Simulation summary

Formula	Space group	Method	Remark	Result
r-BN	R3m	r2SCAN and r2SCAN+rVV10	signs depend on the cell's orientation	ionic Pockels coefficient r22 -1.25 pm/V; ionic Pockels coefficient r33 -0.35 pm/V; ionic Pockels coefficient r51 0.12 pm/V; ionic Pockels coefficient r13 0.06 pm/V
Fe2Ni6Au	C2/m	DFT (r2SCAN)	-	DOS at the Fermi level (SOC included) 0.76 per eV per atom